Calculated properties

Q: What does rev-vdW-DF2 give for GeSi3O8 (#12)?
A: The unit cell volume is 201.0 Å³, the number of formula units Z is 2 and the volume per atom is 8.377 Å³.

Q: What does MACE-MPA-0 (machine-learned potential) give for Mg4CdHgS6 (P1)?
A: The unit cell volume (12 atoms) is 291.5 Å³.

Task: estimate the AM05 result for RbLaO2 (#166).
Answer: unit cell volume (hexagonal axes) 235.5 Å³ and number of atoms in the cell 12

Task: estimate the SevenNet-0 (machine-learned potential) result for InAl2BN4 (#8).
Answer: cell volume V (Z = 2) 169.8 Å³

Task: estimate the GGA-PBEsol result for TiNbMoCo (#44).
Answer: conventional cell volume (8 atoms) 117.2 Å³

Task: estimate the GGA-PBE result for indium orthotantalate (InTaO4) (#36).
Answer: cell volume (Z = 4) 322.8 Å³

Task: estimate the r2SCAN+rVV10 result for Lu3GaSe2 (#71).
Answer: unit cell volume (12 atoms) 272.2 Å³

Q: What does HSE give for CuIn3Se5 (C2221)?
A: The cell volume V is 990.4 Å³, the number of atoms in the cell is 36 and the volume per atom is 27.51 Å³.